Calculated properties

With r2SCAN+U, we obtain for Cs2Co3ScF12 (P-1) a volume of the conventional unit cell (18 atoms) of 290.0 Å³.
With GGA-PBE, we obtain for CdHgTe2 (P3m1) a volume of the conventional unit cell of 145.4 Å³ and a number of formula units Z of 1.
Calculations on Ge₂O₆Te (P31m) with r2SCAN+D4 yield a volume of the conventional unit cell of 98.46 Å³ and a number of atoms in the cell of 9.
With GGA-PBEsol, we obtain for BaCaSnBi (Pmmm) a volume of the conventional unit cell of 129.2 Å³, a number of formula units Z of 1 and a volume per atom of 32.29 Å³.
Calculations on Ga6P5As (Pmm2) with PBEsol+D3(BJ) yield a volume of the conventional unit cell (Z = 1) of 245.8 Å³.
With r²SCAN, we obtain for CaPbS₃Sn₂Te (C2/m) a volume of the conventional unit cell (32 atoms) of 875.8 Å³ and a volume per atom of 27.37 Å³.
With GGA-PBEsol, we obtain for ZrIrSi (P21/m) a volume of the conventional unit cell (18 atoms) of 284.1 Å³ and a volume per atom of 15.78 Å³.
With PET-OMAD-S (machine-learned potential), we obtain for RbNaSe (P4/nmm) a volume of the conventional unit cell of 182.6 Å³, a number of atoms in the cell of 6 and a volume per atom of 30.43 Å³.
Calculations on FeLaNb₁₅O₄₈Sr₇ (P1) with r²SCAN yield a volume of the conventional unit cell (Z = 1) of 946.1 Å³.
Calculations on B₂BaO₄ (Pbcn) with r²SCAN yield a volume of the conventional unit cell of 394.8 Å³, a number of atoms in the cell of 28 and a volume per atom of 14.10 Å³.
With GGA-PBE, we obtain for Cu2InGaO4 (P-3m1) a volume of the conventional unit cell (8 atoms) of 102.9 Å³.
With r²SCAN, we obtain for In₂MgZn (R3̄m) a volume of the conventional unit cell (hexagonal axes) of 263.3 Å³, a number of formula units Z of 3 and a volume per atom of 21.94 Å³.
Calculations on PbSeTeZn (P3m1) with BLYP yield a volume of the conventional unit cell (12 atoms) of 427.5 Å³.
Calculations on BaBi₂O₂Se₃Sr (Cm) with MACE-MPA-0 (machine-learned potential) yield a volume of the conventional unit cell of 479.4 Å³ and a number of atoms in the cell of 18.
Calculations on Br₅ClRb₂Zr (I4mm) with HSE06 yield a volume of the conventional unit cell (Z = 2) of 637.3 Å³.
With HSE06, we obtain for AuTe₂Tl (P4/mbm) a volume of the conventional unit cell of 268.1 Å³ and a number of atoms in the cell of 8.
Calculations on PbSi4Ge5 (I-4m2) with PET-OMAD-S (machine-learned potential) yield a volume of the conventional unit cell of 459.9 Å³ and a number of formula units Z of 2.
With HSE12s, we obtain for CdLi₂SiTe₄ (I4̄2m) a volume of the conventional unit cell (Z = 2) of 485.5 Å³ and a volume per atom of 30.34 Å³.
Calculations on AlAu₂CaGa (I4̄m2) with HSE06 yield a volume of the conventional unit cell (Z = 2) of 206.5 Å³.
With GGA-PBE, we obtain for AlN₅Sc₃Y (Cm) a volume of the conventional unit cell (Z = 2) of 233.5 Å³ and a volume per atom of 11.67 Å³.
With r²SCAN, we obtain for NiSr₄Zn₃ (Pmm2) a volume of the conventional unit cell (8 atoms) of 239.0 Å³.
With r²SCAN, we obtain for AgMoO2(AsO4) (Pbca) a volume of the conventional unit cell of 1011 Å³, a number of atoms in the cell of 72 and a volume per atom of 14.04 Å³.
Calculations on zinc-blende GaSb (F-43m) with GGA-PBE yield a volume of the conventional unit cell (Z = 4) of 239.9 Å³.
Calculations on OPb (Cmce) with rev-vdW-DF2 yield a volume of the conventional unit cell (Z = 8) of 305.0 Å³.
With SCAN+rVV10, we obtain for Ag₂AsCuS₄ (I4̄2m) a volume of the conventional unit cell of 328.6 Å³ and a number of formula units Z of 2.
Calculations on GaLuTi (P4/nmm) with r2SCAN+SOC yield a volume of the conventional unit cell (6 atoms) of 122.0 Å³.
With LDA, we obtain for Cl₂Sr₂Te (R3̄m) a volume of the conventional unit cell (hexagonal axes, 15 atoms) of 466.6 Å³.
Calculations on Cd₃GaLa₄ (R3̄m) with r2SCAN+SOC yield a volume of the conventional unit cell (hexagonal axes, 24 atoms) of 706.9 Å³.
Calculations on Hf₂S₅SeZr (Cm) with rVV10 yield a volume of the conventional unit cell (18 atoms) of 421.1 Å³ and a volume per atom of 23.39 Å³.
Calculations on Mn₄S₅Zn (Imm2) with r²SCAN yield a volume of the conventional unit cell (Z = 2) of 419.4 Å³.
Calculations on CdSTe₃Zn₃ (Pmm2) with GGA-PBEsol yield a volume of the conventional unit cell of 216.4 Å³ and a number of atoms in the cell of 8.
With r2SCAN+U+rVV10, we obtain for LiMnO₄Rh (Imma) a volume of the conventional unit cell (Z = 4) of 285.0 Å³ and a volume per atom of 10.18 Å³.